Simulation summary

formula & symmetry & functional & result \\
\hline
La$_{2}$Pt$_{7}$ & R$\bar{3}$m, No. 166 & r2SCAN meta-GGA & E_above_hull 0.0 meV/atom; cohesive energy E$_{c}$ 6.25 eV atom⁻¹; density of states at the Fermi energy 0.85 per eV per atom; bare Sommerfeld coefficient 18.00 mJ/(mol K²); mass density 15.85 g/cc; E$_{form}$ (SOC) -0.933 eV atom⁻¹ \\
Y$_{3}$GeO$_{2}$ & Immm, No. 71 & r2SCAN meta-GGA & E_above_hull 353 meV/atom; cohesive energy E$_{c}$ 5.86 eV atom⁻¹; density of states at the Fermi energy 0.37 per eV per atom; bare Sommerfeld coefficient 5.16 mJ/(mol K²); mass density 5.81 g/cc \\
Hf$_{3}$InC & Cmcm, No. 63 & r2SCAN meta-GGA & E_above_hull 16 meV/atom; cohesive energy E$_{c}$ 6.46 eV atom⁻¹; density of states at the Fermi energy 0.50 per eV per atom; bare Sommerfeld coefficient 5.90 mJ/(mol K²); mass density 12.05 g/cc; E$_{form}$ (SOC) -0.644 eV atom⁻¹ \\
La$_{7}$C$_{3}$I$_{10}$ & P$\bar{1}$, No. 2 & r²SCAN+rVV10 & E_above_hull 0.0 meV/atom; cohesive energy E$_{c}$ 4.82 eV atom⁻¹; density of states at the Fermi energy 0.21 per eV per atom; bare Sommerfeld coefficient 9.8 mJ/(mol K²); mass density 5.42 g/cc; E$_{form}$ (SOC) -1.448 eV atom⁻¹ \\
MnCuAu & I4mm, No. 107 & r2SCAN meta-GGA & E_above_hull 38 meV/atom; cohesive energy E$_{c}$ 3.71 eV atom⁻¹; density of states at the Fermi energy 0.27 per eV per atom; bare Sommerfeld coefficient 1.89 mJ/(mol K²); mass density 11.91 g/cc; E$_{form}$ (SOC) -0.206 eV atom⁻¹ \\
ZrRuRhSn & F$\bar{4}$3m, No. 216 & r2SCAN meta-GGA & E_above_hull 62 meV/atom; cohesive energy E$_{c}$ 5.86 eV atom⁻¹; density of states at the Fermi energy 0.38 per eV per atom; bare Sommerfeld coefficient 3.56 mJ/(mol K²); mass density 10.14 g/cc; E$_{form}$ (SOC) -0.683 eV atom⁻¹ \\
TiFeCo$_{2}$ & Fm$\bar{3}$m, No. 225 & r2SCAN meta-GGA & E_above_hull 7 meV/atom; cohesive energy E$_{c}$ 5.01 eV atom⁻¹; density of states at the Fermi energy 0.46 per eV per atom; bare Sommerfeld coefficient 4.36 mJ/(mol K²); mass density 7.46 g/cc \\
KAmSe$_{2}$ & R$\bar{3}$m, No. 166 & r²SCAN+rVV10 & E_above_hull 0.0 meV/atom; cohesive energy E$_{c}$ 4.01 eV atom⁻¹; density of states at the Fermi energy 0.63 per eV per atom; bare Sommerfeld coefficient 6.00 mJ/(mol K²); mass density 6.11 g/cc; E$_{form}$ (SOC) -1.809 eV atom⁻¹ \\
ScMgAu & P63/mmc & r2SCAN meta-GGA & E_above_hull 8 meV/atom; cohesive energy E$_{c}$ 3.71 eV atom⁻¹; density of states at the Fermi energy 0.56 per eV per atom; bare Sommerfeld coefficient 3.99 mJ/(mol K²); mass density 7.52 g/cc; E$_{form}$ (SOC) -0.687 eV atom⁻¹ \\
Au$_{6}$Sn$_{12}$Ge & R$\bar{3}$, No. 148 & r2SCAN meta-GGA & E_above_hull 72 meV/atom; cohesive energy E$_{c}$ 3.36 eV atom⁻¹; density of states at the Fermi energy 0.32 per eV per atom; bare Sommerfeld coefficient 14.6 mJ/(mol K²); mass density 8.88 g/cc; E$_{form}$ (SOC) -0.031 eV atom⁻¹ \\
CrAl$_{3}$ & C2/m, No. 12 & r2SCAN meta-GGA & E_above_hull 56 meV/atom; cohesive energy E$_{c}$ 3.71 eV atom⁻¹; density of states at the Fermi energy 0.38 per eV per atom; bare Sommerfeld coefficient 3.64 mJ/(mol K²); mass density 3.73 g/cc \\
Ti$_{3}$V$_{3}$Ir$_{2}$ & R32, No. 155 & r2SCAN meta-GGA & E_above_hull 58 meV/atom; cohesive energy E$_{c}$ 5.87 eV atom⁻¹; density of states at the Fermi energy 0.75 per eV per atom; bare Sommerfeld coefficient 14.16 mJ/(mol K²); mass density 9.72 g/cc; E$_{form}$ (SOC) -0.590 eV atom⁻¹ \\